[DFT-PBE] ZrNiSi2 (space group Pmn21): unit cell volume = 115.9 Å³, number of formula units Z = 2, volume per atom = 14.49 Å³
[DFT (r2SCAN)] Fe4As4Sb3P (space group Cm): volume of the conventional unit cell = 395.9 Å³, number of formula units Z = 2
[r²SCAN+U] calcium nickel iridium oxide (Ca2NiIrO6) (space group P21/c, #14): unit cell volume (20 atoms) = 227.0 Å³
[PBE+D3] chalcopyrite CdSnAs2 (space group I-42d): unit cell volume = 454.6 Å³, number of atoms in the cell = 16
[MACE-MPA-0 (machine-learned potential)] YHOSe (space group P21/m): unit-cell volume (8 atoms) = 137.5 Å³
[DFT (r2SCAN)] lithium iron scandium telluride (Li2Fe3ScTe6) (space group P-31m, #162): cell volume V (Z = 1) = 282.6 Å³
[DFT (r2SCAN)] MnGe (manganese monogermanide) (space group P6/mmm, #191): unit cell volume = 100.1 Å³, number of atoms in the cell = 6
[DFT (LDA)] In3Ge (space group I4/mmm): volume of the unit cell = 183.3 Å³, number of atoms in the cell = 8, volume per atom = 22.91 Å³
[optB88-vdW] Ag3Cu3In2 (space group Pmm2): unit cell volume (8 atoms) = 140.3 Å³, volume per atom = 17.54 Å³
[MACE-MPA-0 (machine-learned potential)] Be3Mn3Se4Te2 (space group P3m1, #156) (remark: not the ground state): volume of the unit cell = 268.3 Å³, number of atoms in the cell = 12
[DFT (r2SCAN)] Co-Ni-Ir-Ga compound Co2NiIrGa4 (space group R-3m, #166): cell volume V (hexagonal axes, 24 atoms) = 301.4 Å³
[DFT-PBEsol] PtNiSi2 (space group Pmc21): volume of the conventional unit cell = 106.6 Å³, number of atoms in the cell = 8, volume per atom = 13.32 Å³
[DFT-PBEsol] Ga4P3As (space group P3m1): unit-cell volume = 165.5 Å³, number of formula units Z = 1
[SevenNet-l3i5 (machine-learned potential)] Sc-Ti-Ag compound ScTiAg4 (space group P4/mmm, #123): conventional cell volume = 109.7 Å³, number of atoms in the cell = 6, volume per atom = 18.28 Å³
[DFT (r2SCAN)] cesium copper selenide (CsCuSe4) (space group P21, #4): volume of the conventional unit cell = 378.4 Å³, number of atoms in the cell = 12
[PET-OMAD-S (machine-learned potential)] scandium aluminum nitride (Sc3Al2N5) (space group C2/m, #12): cell volume = 201.6 Å³, number of formula units Z = 2, volume per atom = 10.08 Å³
[r²SCAN+rVV10] sodium calcium tantalum sulfide (NaCaTaS4) (space group P21/m, #11): cell volume = 342.6 Å³, number of formula units Z = 2, volume per atom = 24.47 Å³
[DFT (r2SCAN)] mercury lead iodide (HgPb2I4) (space group C2/m, #12): cell volume V = 720.5 Å³, number of formula units Z = 2, volume per atom = 51.47 Å³
[hybrid DFT (HSE06)] Bi3(TeO6)(BO3) (space group P63, #173): unit-cell volume = 398.2 Å³, number of formula units Z = 2
[DFT-PBEsol] Pb4SSe2Te (space group F222, #22): cell volume = 926.0 Å³, number of formula units Z = 4
[DFT (r2SCAN)] rubidium hafnium oxide (RbHfO3) (space group Pm-3m, #221): unit cell volume (Z = 1) = 73.75 Å³, volume per atom = 14.75 Å³
[DFT (r2SCAN)] V-Fe-Ir compound V2FeIr (space group P-4m2, #115): unit cell volume (Z = 4) = 211.5 Å³, volume per atom = 13.22 Å³
[SevenNet-l3i5 (machine-learned potential)] Ta-Pd compound Ta2Pd (space group I4/mcm, #140): volume of the unit cell = 213.7 Å³, number of formula units Z = 4
[DFT-PBEsol] GaNbO4 (space group P-1) (remark: doubtful: it relaxed to a cell whose proportions differ from the given one's by over 8%): volume of the conventional unit cell (12 atoms) = 149.4 Å³
[DFT-PBEsol] Hf-Ti-Pt compound HfTi3Pt6 (space group Amm2, #38): unit-cell volume = 317.1 Å³, number of formula units Z = 2, volume per atom = 15.85 Å³
[r²SCAN+D3(BJ)] magnesium yttrium tin oxide (MgY2SnO6) (space group R-3, #148): conventional cell volume (hexagonal axes, Z = 3) = 368.1 Å³
[r²SCAN+rVV10] V4SeS8I4 (space group P4/nmm, #129): volume of the conventional unit cell = 964.9 Å³, number of formula units Z = 2
[PBE+U] lithium iron cobalt oxide (Li4Fe3CoO8) (space group C2/m, #12): unit-cell volume = 291.2 Å³, number of atoms in the cell = 32, volume per atom = 9.100 Å³
[DFT-PBE] Fe3Rh3AsP2 (space group Pm, #6): cell volume V (Z = 1) = 117.4 Å³
[DFT-PBEsol] vanadium nickel silicide (V3Ni2Si) (space group Fd-3m, #227): conventional cell volume (96 atoms) = 1162 Å³
[SCAN+rVV10] Ti (titanium) (space group P6/mmm, #191): volume of the unit cell (3 atoms) = 50.51 Å³
[DFT (r2SCAN)] barium osmium oxide (Ba2Os2O7) (space group Fd-3m, #227): cell volume = 1233 Å³, number of atoms in the cell = 88, volume per atom = 14.01 Å³